Task: estimate the r²SCAN result for monoclinic AgIn(SO4)2 (C2/m).
Answer: constant-volume specific heat capacity at 298 K 0.482 J/g·K

Task: estimate the r2SCAN+U result for orthorhombic Ce2SiO4Te (Pbcm).
Answer: constant-volume specific heat capacity at 298 K 0.310 J/g·K